Computed values

tetragonal GeTe4Zn2 (space group I-42m), uniaxial [100] strain of +0.75%; HSE06 hybrid DFT; computed minimum direct band gap 1.817 eV; total energy per atom referenced to zero strain 0.177 meV/atom; uniaxial normal stress (compression negative) 0.243 GPa
tetragonal CdDy2Ge2 (space group P4/mbm), hole-type charge carriers; HSE06 hybrid DFT; thermopower at 600 K for a doping level of 1e+18 cm⁻³ 1 μV/K; thermopower at 600 K for a doping level of 1e+19 cm⁻³ 1 μV/K; thermopower at 600 K for a doping level of 1e+20 cm⁻³ 1 μV/K; thermopower at 600 K for a doping level of 1e+21 cm⁻³ 2 μV/K
ZnP (space group P-1), at 300 K; r2SCAN meta-GGA; median group speed of heat-carrying modes in the direction of best heat conduction 2.4 km s⁻¹; median relaxation time of heat-carrying phonons along the highest-κ direction 16 ps
anatase O2Ti (space group I4_1/amd), (001) plane strained biaxially by -3%, remaining dimensions unchanged; PBE0; computed band gap 4.7 eV [expt.: unstrained O2Ti (anatase, I41/amd): band gap = 3.2 eV (bulk)]